| Formula | Symmetry | Method | Remark | Result |
|---|---|---|---|---|
| TiPtS3Te | P3m1 | HSE06+D3(BJ) | - | cell volume V (6 atoms) 118.1 Å³; volume per atom 19.68 Å³ |
| SrSnO3 | R-3c | HSE | - | cell volume V (hexagonal axes) 397.7 Å³; number of atoms in the cell 30 |
| BaZrF6 (barium hexafluorozirconate) | Fm-3m | HSE | - | cell volume V (32 atoms) 783.1 Å³; volume per atom 24.47 Å³ |
| Ga3IrSeS2 | Cm | r2SCAN+rVV10 | - | cell volume V (14 atoms) 262.1 Å³; volume per atom 18.72 Å³ |
| Co2Pt7 | P-31m | MACE-MPA-0 (machine-learned potential) | - | cell volume V 133.7 Å³; number of formula units Z 1 |
| Ta2W3 | I4/mmm | GGA-PBEsol | - | cell volume V 163.3 Å³; number of atoms in the cell 10 |
| SrAs | P-6m2 | GGA-PBEsol | - | cell volume V 119.6 Å³; number of formula units Z 2; volume per atom 29.90 Å³ |
| ordered Mg0.5Hg0.5Se0.25S0.75 | Pm | PET-OMAD-S (machine-learned potential) | - | cell volume V (8 atoms) 197.4 Å³ |
| ordered Sc0.8In0.2N | R-3m | DFT-LDA | - | cell volume V (hexagonal axes, 30 atoms) 335.7 Å³ |
| Cs2BaCd2S4 | C2/m | HSE | - | cell volume V 589.9 Å³; number of formula units Z 2 |
| body-centered cubic tantalum | - | DFT-LDA | - | cell volume V 34.42 Å³; number of atoms in the cell 2 |
| Sr3H4(BH4)2 | C2/c | r²SCAN | - | cell volume V (Z = 4) 744.6 Å³ |
| Cs3TaSb8 | C2 | r²SCAN | - | cell volume V (24 atoms) 1152 Å³; volume per atom 48.01 Å³ |
| HfZrS2Se2 | P-3m1 | PET-OMAD-S+D3(BJ) (machine-learned potential) | - | cell volume V 128.3 Å³; number of formula units Z 1 |
| TlTaWO6 | Imma | r²SCAN | - | cell volume V 555.1 Å³; number of formula units Z 4 |
| α-PbO2-type germanium dioxide | Pbcn | GGA-PBE | - | cell volume V 114.6 Å³; number of formula units Z 4 |
| Nd4Cu2O7 | C2/m | r²SCAN | - | cell volume V (26 atoms) 385.1 Å³ |
| CrWN2 | P-6m2 | GGA-PBEsol | - | cell volume V (Z = 1) 36.42 Å³ |
| BaSrTi2O6 | I4mm | rigid-ion Morse (force field) | doubtful | cell volume V 249.3 Å³; number of atoms in the cell 20 |
| Nb3Ru5Cu4 | Pmmm | r2SCAN+rVV10 | - | cell volume V (12 atoms) 164.8 Å³ |
| LiAlS2 | P3m1 | PET-OMat-S+D3(BJ) (machine-learned potential) | - | cell volume V (4 atoms) 66.61 Å³; volume per atom 16.65 Å³ |
| HfSnGe2O8 | Cmmm | GGA-PBEsol | - | cell volume V (Z = 2) 260.8 Å³ |
| Be35TcO36 | P3m1 | r²SCAN | - | cell volume V 509.8 Å³; number of formula units Z 1 |
| NaBO2 (sodium metaborate) | R-3c | r²SCAN | - | cell volume V (hexagonal axes, 72 atoms) 773.3 Å³; volume per atom 10.74 Å³ |